First-principles data

Bi2AgSe3Cl in P21/m, no. 11, hole transport by r2SCAN with spin–orbit coupling (remark: The undoped crystal's own electrons and holes change the coefficient by 10 μV/K or more up to 10¹⁸ per cm³ at 600 K and up to 10¹⁹ at 900 K, and the second set's often at heavier doping and lower temperature too. Those values hang on the gap, and on giving electrons and holes the same relaxation time. r2SCAN usually makes a gap too narrow. HSE06 gives these bands a gap of 0.81 eV) → S at carrier concentration 1e+18 cm⁻³ and T = 600 K 404 uV/K, S at carrier concentration 1e+19 cm⁻³ and T = 600 K 504 uV/K, S at carrier concentration 1e+20 cm⁻³ and T = 600 K 312 uV/K, S at carrier concentration 1e+21 cm⁻³ and T = 600 K 122 uV/K
rock-salt barium monoselenide in Fm-3m, no. 225, hole transport by HSE06 with spin–orbit coupling → S at carrier concentration 1e+18 cm⁻³ and T = 600 K 647 uV/K, S at carrier concentration 1e+19 cm⁻³ and T = 600 K 450 uV/K, S at carrier concentration 1e+20 cm⁻³ and T = 600 K 263 uV/K, S at carrier concentration 1e+21 cm⁻³ and T = 600 K 132 uV/K
Sn2IF3 in Cmcm, no. 63, conduction electrons by HSE06 with spin–orbit coupling → S at carrier concentration 1e+18 cm⁻³ and T = 600 K -656 uV/K, S at carrier concentration 1e+19 cm⁻³ and T = 600 K -459 uV/K, S at carrier concentration 1e+20 cm⁻³ and T = 600 K -272 uV/K, S at carrier concentration 1e+21 cm⁻³ and T = 600 K -112 uV/K
Mo3Ag2Te3O16 in C2, no. 5, hole transport by r2SCAN with spin–orbit coupling (remark: The holes are so heavy that they may hop rather than move in bands, which the calculation assumes) → S at carrier concentration 1e+18 cm⁻³ and T = 600 K 750 uV/K, S at carrier concentration 1e+19 cm⁻³ and T = 600 K 552 uV/K, S at carrier concentration 1e+20 cm⁻³ and T = 600 K 354 uV/K, S at carrier concentration 1e+21 cm⁻³ and T = 600 K 156 uV/K
Re2Th2Si2C in C2/m, no. 12, hole transport by r2SCAN with spin–orbit coupling (remark: The undoped crystal's own electrons and holes change the coefficient by 10 μV/K or more up to 10²¹ per cm³ at 300 K, up to 10²¹ at 600 K and up to 10²¹ at 900 K, and the second set's often at heavier doping and lower temperature too. Those values, of which some even have their sign reversed, hang on the overlap, and on giving electrons and holes the same relaxation time. r2SCAN can close a real gap. HSE06 gives these bands no gap) → S at carrier concentration 1e+18 cm⁻³ and T = 600 K -9 uV/K, S at carrier concentration 1e+19 cm⁻³ and T = 600 K -9 uV/K, S at carrier concentration 1e+20 cm⁻³ and T = 600 K -6 uV/K, S at carrier concentration 1e+21 cm⁻³ and T = 600 K 22 uV/K
6R-CaGe2 in R-3m, holes by HSE06 with spin–orbit coupling → S at carrier concentration 1e+18 cm⁻³ and T = 600 K -63 uV/K, S at carrier concentration 1e+19 cm⁻³ and T = 600 K -63 uV/K, S at carrier concentration 1e+20 cm⁻³ and T = 600 K -53 uV/K
Pd2BiLiO4 in P4/nmm, no. 129, conduction electrons by r2SCAN with spin–orbit coupling (remark: The undoped crystal's own electrons and holes change the coefficient by 10 μV/K or more up to 10¹⁸ per cm³ at 600 K and up to 10¹⁹ at 900 K, and the second set's often at heavier doping and lower temperature too. Those values hang on the gap, and on giving electrons and holes the same relaxation time. r2SCAN usually makes a gap too narrow. HSE06 gives these bands a gap of 1.66 eV) → S at carrier concentration 1e+18 cm⁻³ and T = 600 K -527 uV/K, S at carrier concentration 1e+19 cm⁻³ and T = 600 K -359 uV/K, S at carrier concentration 1e+20 cm⁻³ and T = 600 K -175 uV/K, S at carrier concentration 1e+21 cm⁻³ and T = 600 K -57 uV/K
Sn2K2S5 in C2/c, no. 15, hole transport by r2SCAN with spin–orbit coupling → S at carrier concentration 1e+18 cm⁻³ and T = 600 K 685 uV/K, S at carrier concentration 1e+19 cm⁻³ and T = 600 K 487 uV/K, S at carrier concentration 1e+20 cm⁻³ and T = 600 K 291 uV/K, S at carrier concentration 1e+21 cm⁻³ and T = 600 K 117 uV/K
BiMg2InO6 in R3, holes by r2SCAN with spin–orbit coupling → S at carrier concentration 1e+18 cm⁻³ and T = 600 K 847 uV/K, S at carrier concentration 1e+19 cm⁻³ and T = 600 K 649 uV/K, S at carrier concentration 1e+20 cm⁻³ and T = 600 K 451 uV/K, S at carrier concentration 1e+21 cm⁻³ and T = 600 K 253 uV/K
Au2HgF8 in P4/mcc, no. 124, hole transport by r2SCAN with spin–orbit coupling → S at carrier concentration 1e+18 cm⁻³ and T = 600 K 815 uV/K, S at carrier concentration 1e+19 cm⁻³ and T = 600 K 616 uV/K, S at carrier concentration 1e+20 cm⁻³ and T = 600 K 419 uV/K, S at carrier concentration 1e+21 cm⁻³ and T = 600 K 226 uV/K
potassium calcium trichloride (KCaCl3) in Pm-3m, no. 221, hole transport by r2SCAN with spin–orbit coupling → S at carrier concentration 1e+18 cm⁻³ and T = 600 K 801 uV/K, S at carrier concentration 1e+19 cm⁻³ and T = 600 K 603 uV/K, S at carrier concentration 1e+20 cm⁻³ and T = 600 K 404 uV/K, S at carrier concentration 1e+21 cm⁻³ and T = 600 K 208 uV/K
Ga2ZnSeS3 in P1, no. 1, hole transport by HSE06 with spin–orbit coupling → S at carrier concentration 1e+18 cm⁻³ and T = 600 K 659 uV/K, S at carrier concentration 1e+19 cm⁻³ and T = 600 K 462 uV/K, S at carrier concentration 1e+20 cm⁻³ and T = 600 K 276 uV/K, S at carrier concentration 1e+21 cm⁻³ and T = 600 K 134 uV/K